DFT results

formula; space group; system; method; remark; result
amorphous Nb2O5; -; Si-for-Nb substitution; HSE06; "this method failed its lab check; a learned potential made the glass; the carrier often lies away from the defect"; "standard deviation over sites of the transition level above valence band (-1/-2) 0.09 eV; standard deviation over sites of the transition level above valence band (-2/-3) 0.06 eV; standard deviation over sites of the transition level above valence band (-1/-3) 0.06 eV"
Pt4LaCa; C2/m, #12; -; r2SCAN; -; density of states within about 0.4 eV of the Fermi level 0.615 states/eV per atom
Pd6FeMg; P4/mmm, #123; -; HSE06; -; calculated band gap 0.00 eV
GaNi2Ca2; C2/c, #15; -; r2SCAN; -; "shear modulus 30.8 GPa; Young's modulus 79.9 GPa; Poisson ratio 0.30; density 4.66 g/cm³; hydrostatic bulk modulus 65.2 GPa; universal anisotropy index 0.24"
Mg2ZrSnN4; P2/m; -; HSE06; -; calculated band gap 2.65 eV
IrMn3Ge; P2_13, #198; P as a dilute alloying solute; r2SCAN; it replaces Ge; "heat of solution at saturation 0.72 eV; change of volume -4.4 Å³ per solute atom"
Al2Cu5Mg; P4/mmm, #123; -; r2SCAN; -; "field gradient Vzz (Mg) -0.29 ×10²¹ V/m²; field gradient's asymmetry (Mg) 0.00; quadrupole coupling size (Mg) 1.42 MHz; highest NQR line (Mg) 0.426 MHz"
SnBa2; Pnma, #62; C-for-Sn substitution; HSE06; -; "transition level above valence band (+2/+1) 0.05 eV; transition level below conduction band (+2/+1) 0.32 eV; transition level above valence band (+1/0) 0.06 eV; transition level below conduction band (+1/0) 0.30 eV"
Al2Mo3O12; Pbcn; Bi on Mo's site; r2SCAN, against HSE06's band edges; -; "defect's donor level, below the conduction-band bottom 3.07 eV; defect's acceptor level, above the valence-band top 2.21 eV; defect's deepest level, from the nearer band edge 2.21 eV"
SnPtCoSc; F-43m, #216; -; r2SCAN+SOC; -; "orbital moments (spins along a, Sc) -0.009 μB; orbital moments (spins along a, Co) 0.044 μB; orbital moments (spins along a, Pt) 0.030 μB"
interface between MoSi2 and Si(111), with Zr segregation; -; -; r2SCAN; -; interface energy 1.20 J/m²
InTi2; P-3m1, #164; -; r2SCAN; -; "largest atomic moment 1.36 μB; magnetisation 0.17 T; size of the spin polarisation at Fermi level 12 %; lead of parallel spins over the best other order -108 meV per magnetic atom"
FeMnK2Cl6; I4/m, #87; -; r2SCAN+U; -; formation energy -1.76 eV/atom
NbMo5; Cmmm; -; HSE06; -; calculated band gap 0.00 eV
SnInCa2; P2_1/m, #11; -; r2SCAN; -; "shear modulus 25.8 GPa; Young's modulus 63.2 GPa; Poisson ratio 0.23; density 4.23 g/cm³; hydrostatic bulk modulus 38.3 GPa; universal anisotropy index 0.56"
Fm-3m Al(111) on C2/m MnPS3(001); -; -; r2SCAN+rVV10; this method failed a lab check: work of separation; work of separation 0.281 J/m²
Al4CoGdSi2; P4/mmm, #123; -; r2SCAN; -; formation energy -0.43 eV/atom
Au3P11; Cm, #8; conduction electrons; r2SCAN+SOC; The undoped crystal's own electrons and holes change the coefficient by 10 μV/K or more up to 10¹⁸ per cm³ at 600 K and up to 10¹⁹ at 900 K, and the second set's often at heavier doping and lower temperature too. Those values hang on the gap, and on giving electrons and holes the same relaxation time. r2SCAN usually makes a gap too narrow. HSE06 gives these bands a gap of 1.06 eV; "highest power factor over relaxation time (300 K) 14 ×10¹⁰ W/(m K² s); highest power factor over relaxation time (600 K) 31 ×10¹⁰ W/(m K² s); highest power factor over relaxation time (900 K) 41 ×10¹⁰ W/(m K² s)"
Cs2KRhF6; Fm-3m; (110) surface, 6.4 Å film; HSE06; -; surface energy 0.33 J/m2
UTbPb2S6; R3, #146; -; HSE06; 4f levels left out; calculated least direct gap 2.36 eV
Bi2O2Se; I4/mmm, #139; -; r2SCAN; -; "electron Frohlich coupling 0.875; electron polaron binding 29 meV; electron polaron mass 0.22 m_e; mean longitudinal polar phonon 33 meV"
Sn3Pd4LaBa2; P-4m2, #115; -; r2SCAN; -; formation energy -0.80 eV/atom
PtIrTe4; P2/m; -; r2SCAN+rVV10; -; "shear modulus 36.1 GPa; Young's modulus 90.5 GPa; Poisson ratio 0.25; density 10.1 g/cm³; hydrostatic bulk modulus 53.6 GPa; universal anisotropy index 1.3"
PtBr2; R-3m, #166; -; HSE06; -; calculated band gap 2.66 eV
TbSm2Na3Te6; C2/m, #12; -; r2SCAN+rVV10; -; "nearest neighbours (Tb–Te) 3.10 Å; nearest neighbours (Sm–Te) 3.13 Å; nearest neighbours (Na–Te) 3.21 Å"
TiZrAsP; P6_3mc, #186; -; r2SCAN; metallic, and in good metals electrons carry most of the heat; "bulk over shear modulus 1.56; longitudinal sound speed 6.63 km/s; transverse sound speed 3.90 km/s; mean sound speed 4.33 km/s; Debye temperature 493 K; minimum lattice thermal conductivity 1.2 W/(m K)"
AuY2; Pnma, #62; -; r2SCAN; -; "interband ε2 (0.5 eV) 41; interband ε2 (0.75 eV) 24; interband ε2 (1 eV) 25; interband ε2 (1.25 eV) 23; interband ε2 (1.5 eV) 21; interband ε2 (2 eV) 17"
Cu0.5Mg0.5WO4; P2/c, #13; random-alloy phase; r2SCAN; -; mean sizes of spin moments in atomic spheres (Cu) 0.70 μB
AgPO3; P21/c; interstitial H; HSE06; -; "transition level above valence band (+1/-1) 2.87 eV; transition level below conduction band (+1/-1) 0.96 eV"
Ti3Ca2O8; C2/m, #12; N-for-O substitution, on the 4i (0.1, 0, 0.41) site; r2SCAN with HSE06 band edges; further charges may be stable; "transition level above valence band (+3/-1) 1.62 eV; transition level below conduction band (+3/-1) 2.79 eV"
CsAgInF6; Imma; -; r2SCAN; -; "electron density of states mass 7.1 m_e; effective density of conduction states at 300 K 4.7e+20 per cm³; distance to the next conduction band of its spin 3.53 eV; hole mass 7.0 m_e; hole density of states mass 6.0 m_e; effective density of valence states at 300 K 3.7e+20 per cm³"
TaMgBiO5; P2_1/c, #14; -; r2SCAN; -; "electrons per atom (filled shells, O 2p) 5.0; band centre from the valence band top (filled shells, O 2p) -2.28 eV"